Computed values

Q: What does MACE-MPA-0 (machine-learned potential) give for ScLuO$_3$ (P3m1)?
A: The volume of the unit cell (5 atoms) is 59.98 Å³ and the volume per atom is 12.00 Å³.

Task: estimate the HSE06 result for InAlGaAs$_2$P (Cm).
Answer: unit-cell volume 572.0 Å³ and number of formula units Z 4

Q: What does r2SCAN give for Ca$_2$Pd$_3$Ga (R$\bar{3}$m)?
A: The unit cell volume (hexagonal axes, 18 atoms) is 337.3 Å³.

Task: estimate the PET-OMat-S (machine-learned potential) result for Ni$_5$Ag$_2$ (C2/m).
Answer: unit cell volume 178.3 Å³, number of atoms in the cell 14 and volume per atom 12.74 Å³

Q: What does PBEsol give for ZrTiTe$_3$ (P2$_1$/m)?
A: The cell volume (Z = 2) is 253.0 Å³ and the volume per atom is 25.30 Å³.

Task: estimate the r2SCANh result for GaTi$_2$TaO$_8$ (P2/c).
Answer: volume of the unit cell (Z = 2) 248.9 Å³ and volume per atom 10.37 Å³

Q: What does LDA give for ZnAl$_2$Se$_4$ (Fd$\bar{3}$m)?
A: The unit-cell volume (56 atoms) is 1151 Å³ and the volume per atom is 20.55 Å³.

Q: What does PBE give for TiSb2 (I4/mcm)?
A: The volume of the conventional unit cell is 262.4 Å³, the number of formula units Z is 4 and the volume per atom is 21.86 Å³.

Q: What does r2SCAN give for LiCo6P4 (P-6m2)?
A: The unit cell volume (11 atoms) is 120.1 Å³.

Task: estimate the PBE+D3(BJ) result for AlB7N8 (Cmm2).
Answer: conventional cell volume (Z = 2) 300.6 Å³

Q: What does r2SCAN+rVV10 give for YRhBi2 (P4/nmm)?
A: The unit cell volume is 194.7 Å³ and the number of atoms in the cell is 8.

Q: What does PBEsol give for Ru$_6$Al$_5$Ga$_3$ (Pm)?
A: The conventional cell volume is 205.0 Å³ and the number of atoms in the cell is 14.

Q: What does LDA give for normal spinel MgGa$_2$O$_4$?
A: The conventional cell volume (Z = 8) is 578.4 Å³.

Task: estimate the PBE+rVV10L result for rock-salt CaSe.
Answer: unit cell volume (Z = 4) 208.2 Å³ and volume per atom 26.02 Å³

Q: What does r2SCAN+D3(BJ)-ATM give for Ti2WB2 (P4/mbm)?
A: The volume of the unit cell (Z = 2) is 114.0 Å³.

Q: What does r2SCAN give for Ba$_5$Pd$_2$Au$_5$ (C2/m)?
A: The volume of the conventional unit cell (24 atoms) is 726.0 Å³.

Task: estimate the rVV10 result for 2H-VTe$_2$ (P6$_3$/mmc).
Answer: unit cell volume (Z = 2) 159.9 Å³ and volume per atom 26.64 Å³

Task: estimate the PET-OMAD-S (machine-learned potential) result for CsScTe$_2$ (Ama2).
Answer: unit cell volume (Z = 4) 769.9 Å³

Q: What does r2SCAN give for Ge$_3$As$_4$ (P$\bar{4}$3m)?
A: The cell volume V is 163.1 Å³ and the number of formula units Z is 1.

Task: estimate the r2SCAN+D3(BJ) result for NbSn$_2$Te$_3$SSe$_2$ (Cm).
Answer: unit cell volume 519.4 Å³, number of formula units Z 2 and volume per atom 28.86 Å³

Task: estimate the LDA result for Cs$_3$Ag$_3$As$_2$ (R$\bar{3}$m).
Answer: unit cell volume (hexagonal axes) 728.0 Å³, number of formula units Z 3 and volume per atom 30.33 Å³

Task: estimate the PET-OMAD-S (machine-learned potential) result for ZrCuIn (P6$_3$/mmc).
Answer: unit cell volume (6 atoms) 107.4 Å³

Q: What does r2SCAN+U give for Ba$_4$FePu$_3$O$_{12}$ (P$\bar{1}$)?
A: The unit-cell volume is 319.2 Å³, the number of formula units Z is 1 and the volume per atom is 15.96 Å³.

Q: What does PET-OMAD-S (machine-learned potential) give for rock-salt InSb?
A: The unit-cell volume (Z = 4) is 219.5 Å³ and the volume per atom is 27.44 Å³.

Task: estimate the PBE result for InSe (Pnnm).
Answer: unit cell volume (Z = 4) 230.1 Å³

Task: estimate the r2SCAN+rVV10 result for CaNi$_3$ZnAl (P2/m).
Answer: unit cell volume 87.52 Å³, number of formula units Z 1 and volume per atom 14.59 Å³

Task: estimate the r2SCAN+rVV10 result for GdBiSe$_3$ (Pnma).
Answer: conventional cell volume 531.6 Å³, number of formula units Z 4 and volume per atom 26.58 Å³

Task: estimate the r2SCAN result for LaY$_2$In$_6$ (P6/mmm).
Answer: unit cell volume 235.6 Å³ and number of formula units Z 1

Task: estimate the rev-vdW-DF2 result for AlB$_3$N$_3$P (Imm2).
Answer: volume of the conventional unit cell 182.0 Å³ and number of formula units Z 2

Task: estimate the LDA result for Mg$_4$HgPbSe$_4$Te$_2$ (Cm).
Answer: unit cell volume 719.9 Å³ and number of formula units Z 2

Task: estimate the PBE result for Al$_{2}$GaInO$_{6}$ (Cm).
Answer: unit cell volume 223.8 Å³ and number of formula units Z 2

Task: estimate the r2SCAN result for Li2AuF6 (P42/mnm).
Answer: unit cell volume 207.9 Å³ and number of atoms in the cell 18